Ca3VN3 in Cmcm was studied in r2SCAN with spin–orbit coupling, where its SOC-induced valence-band spin splitting equals 0.00 meV, its valence-band spin-splitting coefficient α equals 0.00 eV Å, its spin splitting ΔCB equals 0.00 meV and its k-linear conduction-band spin-splitting coefficient equals 0.00 eV Å.

C10H16N2O8Pd in P1 was studied in r2SCAN with spin–orbit coupling, where its SOC-induced valence-band spin splitting equals 16 meV, its valence-band spin-splitting coefficient α equals 0.09 eV Å and its spin splitting ΔCB equals 2 meV.

Within r2SCAN with spin–orbit coupling, NaAg2AsS4 in I-42m is found to have a SOC-induced valence-band spin splitting of 5 meV, a valence-band spin-splitting coefficient α of 0.17 eV Å and a spin splitting ΔCB of 0.00 meV.

Within r2SCAN with spin–orbit coupling, BiHfSbO6 in P-31c is found to have a SOC-induced valence-band spin splitting of 0.00 meV, a valence-band spin-splitting coefficient α of 0.00 eV Å, a spin splitting ΔCB of 0.00 meV and a k-linear conduction-band spin-splitting coefficient of 0.00 eV Å.

Within r2SCAN with spin–orbit coupling, KNaZnS2 in C2/c is found to have a SOC-induced valence-band spin splitting of 0.00 meV, a valence-band spin-splitting coefficient α of 0.00 eV Å, a spin splitting ΔCB of 0.00 meV and a k-linear conduction-band spin-splitting coefficient of 0.00 eV Å.

LiCuF4 in C2/m was studied in r2SCAN with spin–orbit coupling, where its SOC-induced valence-band spin splitting equals 0.00 meV, its valence-band spin-splitting coefficient α equals 0.00 eV Å, its spin splitting ΔCB equals 0.00 meV and its k-linear conduction-band spin-splitting coefficient equals 0.00 eV Å.

Within r2SCAN with spin–orbit coupling, TlGa2PaCl8 in P2/m is found to have a SOC-induced valence-band spin splitting of 0.00 meV, a valence-band spin-splitting coefficient α of 0.00 eV Å, a spin splitting ΔCB of 0.00 meV and a k-linear conduction-band spin-splitting coefficient of 0.00 eV Å.

SrGaH4I in C2/m was studied in r2SCAN with spin–orbit coupling, where its SOC-induced valence-band spin splitting equals 0.00 meV, its valence-band spin-splitting coefficient α equals 0.00 eV Å, its spin splitting ΔCB equals 0.00 meV and its k-linear conduction-band spin-splitting coefficient equals 0.00 eV Å.

Ga2GeS4 in Cccm was studied in r2SCAN with spin–orbit coupling, where its SOC-induced valence-band spin splitting equals 0.00 meV, its valence-band spin-splitting coefficient α equals 0.00 eV Å, its spin splitting ΔCB equals 0.00 meV and its k-linear conduction-band spin-splitting coefficient equals 0.00 eV Å.

C25H27N3O4 in P1 was studied in r2SCAN with spin–orbit coupling, where its SOC-induced valence-band spin splitting equals 0.00 meV and its spin splitting ΔCB equals 0.00 meV.

Na2TlLaF8 in Pmmm was studied in r2SCAN with spin–orbit coupling, where its SOC-induced valence-band spin splitting equals 0.00 meV, its valence-band spin-splitting coefficient α equals 0.00 eV Å, its spin splitting ΔCB equals 0.00 meV and its k-linear conduction-band spin-splitting coefficient equals 0.00 eV Å.

RbMgAlS3 in Cmcm was studied in r2SCAN with spin–orbit coupling, where its SOC-induced valence-band spin splitting equals 0.00 meV, its valence-band spin-splitting coefficient α equals 0.00 eV Å, its spin splitting ΔCB equals 0.00 meV and its k-linear conduction-band spin-splitting coefficient equals 0.00 eV Å.

Within r2SCAN with spin–orbit coupling, C8H5FeNO2 in P212121 is found to have a SOC-induced valence-band spin splitting of 6 meV and a spin splitting ΔCB of 0.00 meV.

Rb3Tl2I5 in C2/m was studied in r2SCAN with spin–orbit coupling, where its SOC-induced valence-band spin splitting equals 0.00 meV, its valence-band spin-splitting coefficient α equals 0.00 eV Å, its spin splitting ΔCB equals 0.00 meV and its k-linear conduction-band spin-splitting coefficient equals 0.00 eV Å.

Rb2NaReO4 in I-4 was studied in r2SCAN with spin–orbit coupling, where its SOC-induced valence-band spin splitting equals 3 meV, its spin splitting ΔCB equals 14 meV and its k-linear conduction-band spin-splitting coefficient equals 0.21 eV Å.

Within r2SCAN with spin–orbit coupling, K2SrTh2Mo6O24 in P-1 is found to have a SOC-induced valence-band spin splitting of 0.00 meV, a valence-band spin-splitting coefficient α of 0.00 eV Å, a spin splitting ΔCB of 0.00 meV and a k-linear conduction-band spin-splitting coefficient of 0.00 eV Å.

Within r2SCAN with spin–orbit coupling, K2HfBr2Cl4 in C2/m is found to have a SOC-induced valence-band spin splitting of 0.00 meV, a valence-band spin-splitting coefficient α of 0.00 eV Å, a CB split-off energy of 0.30 eV, a spin splitting ΔCB of 0.00 meV and a k-linear conduction-band spin-splitting coefficient of 0.00 eV Å.

Within r2SCAN with spin–orbit coupling, ZnO in P63mc is found to have a SOC-induced valence-band spin splitting of 0.00 meV and a spin splitting ΔCB of 0.00 meV.

Within r2SCAN with spin–orbit coupling, Fr2PbCl6 in Fm-3m is found to have a SOC-induced valence-band spin splitting of 0.00 meV, a valence-band spin-splitting coefficient α of 0.00 eV Å, a spin splitting ΔCB of 0.00 meV and a k-linear conduction-band spin-splitting coefficient of 0.00 eV Å.

Within r2SCAN with spin–orbit coupling, BaCaOsO6 in P312 is found to have a SOC-induced valence-band spin splitting of 0.00 meV, a spin splitting ΔCB of 0.00 meV and a k-linear conduction-band spin-splitting coefficient of 0.08 eV Å.

Within r2SCAN with spin–orbit coupling, CuPtSbSe3 in P212121 is found to have a SOC-induced valence-band spin splitting of 91 meV and a spin splitting ΔCB of 31 meV.

Within r2SCAN with spin–orbit coupling, YCuSnSe3 in P21/m is found to have a SOC-induced valence-band spin splitting of 0.00 meV, a valence-band spin-splitting coefficient α of 0.00 eV Å, a spin splitting ΔCB of 0.00 meV and a k-linear conduction-band spin-splitting coefficient of 0.00 eV Å.

Within r2SCAN with spin–orbit coupling, LiSr2(CN2)I3 in Fd-3m is found to have a SOC-induced valence-band spin splitting of 0.00 meV, a valence-band spin-splitting coefficient α of 0.00 eV Å, a spin splitting ΔCB of 0.00 meV and a k-linear conduction-band spin-splitting coefficient of 0.00 eV Å.

KCeAuSe3 in Cmcm was studied in r2SCAN with spin–orbit coupling, where its SOC-induced valence-band spin splitting equals 0.00 meV, its valence-band spin-splitting coefficient α equals 0.00 eV Å, its spin splitting ΔCB equals 0.00 meV and its k-linear conduction-band spin-splitting coefficient equals 0.00 eV Å.

BaSrOSe in Pca21 was studied in r2SCAN with spin–orbit coupling, where its SOC-induced valence-band spin splitting equals 0.00 meV and its spin splitting ΔCB equals 0.00 meV.

Within r2SCAN with spin–orbit coupling, Sr4Si2O7F2 in P21/c is found to have a SOC-induced valence-band spin splitting of 0.00 meV, a valence-band spin-splitting coefficient α of 0.00 eV Å, a spin splitting ΔCB of 0.00 meV and a k-linear conduction-band spin-splitting coefficient of 0.00 eV Å.

PbCdIn2Br6 in P4mm was studied in r2SCAN with spin–orbit coupling, where its SOC-induced valence-band spin splitting equals 23 meV, its valence-band spin-splitting coefficient α equals 0.25 eV Å, its spin splitting ΔCB equals 180 meV and its k-linear conduction-band spin-splitting coefficient equals 0.70 eV Å.

Within r2SCAN with spin–orbit coupling, CsPaI6 in R-3m is found to have a SOC-induced valence-band spin splitting of 0.00 meV, a valence-band spin-splitting coefficient α of 0.00 eV Å, a spin splitting ΔCB of 0.00 meV and a k-linear conduction-band spin-splitting coefficient of 0.00 eV Å.

Within r2SCAN with spin–orbit coupling, K4CdF6 in R-3c is found to have a SOC-induced valence-band spin splitting of 0.00 meV, a valence-band spin-splitting coefficient α of 0.00 eV Å, a spin splitting ΔCB of 0.00 meV and a k-linear conduction-band spin-splitting coefficient of 0.00 eV Å.

Within r2SCAN with spin–orbit coupling, YTaNi2Sn2 in Pmn21 is found to have a SOC-induced valence-band spin splitting of 10 meV, a valence-band spin-splitting coefficient α of 0.14 eV Å, a spin splitting ΔCB of 25 meV and a k-linear conduction-band spin-splitting coefficient of 0.41 eV Å.

K6SrI8 in Fm-3m was studied in r2SCAN with spin–orbit coupling, where its SOC-induced valence-band spin splitting equals 0.00 meV, its valence-band spin-splitting coefficient α equals 0.00 eV Å, its spin splitting ΔCB equals 0.00 meV and its k-linear conduction-band spin-splitting coefficient equals 0.00 eV Å.

Tl3TaS4 in I-43m was studied in r2SCAN with spin–orbit coupling, where its SOC-induced valence-band spin splitting equals 10 meV, its valence-band spin-splitting coefficient α equals 0.20 eV Å, its CB split-off energy equals 0.63 eV and its spin splitting ΔCB equals 0.00 meV.